{"formula": "TaMo3S7Te", "sg": "Cm, #8", "xc": "r2SCAN+D3(BJ)", "unit cell volume (Z = 2) [Å³]": 460.1}
{"formula": "Sb2SO6", "sg": "Ccce, #68", "xc": "r²SCAN", "unit cell volume [Å³]": 450.4, "number of formula units Z": 4, "volume per atom [Å³]": 12.51}
{"formula": "Mg3Hf2O7", "sg": "Cmc2_1, #36", "xc": "MACE-MPA-0 (machine-learned potential)", "conventional cell volume (48 atoms) [Å³]": 558.1}
{"formula": "BaZnAsH", "sg": "P4/nmm, #129", "xc": "r2SCAN+rVV10", "volume of the unit cell (8 atoms) [Å³]": 167.3}
{"formula": "PbSbNO2", "sg": "Ima2, #46", "xc": "mBEEF", "unit cell volume [Å³]": 269.8, "number of atoms in the cell": 20}
{"formula": "FeCoNi2", "sg": "P4/mmm, #123", "xc": "GGA-PBEsol", "volume of the unit cell [Å³]": 42.36, "number of atoms in the cell": 4}
{"formula": "Pb2TeSe", "sg": "Pm", "xc": "r2SCAN+rVV10", "cell volume [Å³]": 128.6, "number of formula units Z": 1}
{"formula": "Pd2HfIn", "sg": "Fm-3m", "xc": "vdW-DF-cx", "unit-cell volume [Å³]": 275.8, "number of atoms in the cell": 16}
{"formula": "Fe4Co2NiIr", "sg": "P4/mmm", "xc": "r²SCAN", "cell volume (8 atoms) [Å³]": 96.80}
{"formula": "Ag2TlAlS4", "sg": "I-4, #82", "xc": "OFR2", "volume of the unit cell (16 atoms) [Å³]": 367.1}
{"formula": "Heusler Co2MnGa", "sg": "Fm-3m, #225", "xc": "GGA-PBEsol", "unit cell volume [Å³]": 178.7, "number of formula units Z": 4}
{"formula": "InGa2P3", "sg": "I-4m2, #119", "xc": "GFN1-xTB (tight binding)", "volume of the conventional unit cell [Å³]": 281.2, "number of atoms in the cell": 12, "volume per atom [Å³]": 23.43}
{"formula": "La2Pd4GaSn3", "sg": "P-4m2, #115", "xc": "r²SCAN", "conventional cell volume [Å³]": 220.1, "number of formula units Z": 1}
{"formula": "Cs3ClBr2", "sg": "Immm", "xc": "vdW-DF2", "unit cell volume (Z = 2) [Å³]": 580.5, "volume per atom [Å³]": 48.38}
{"formula": "CdZn19Sn20N40", "sg": "P-4", "xc": "HSE", "conventional cell volume (80 atoms) [Å³]": 1085, "volume per atom [Å³]": 13.56}
{"formula": "HfGeO4", "sg": "I-4m2, #119", "xc": "SevenNet-0 (machine-learned potential)", "cell volume (12 atoms) [Å³]": 151.9}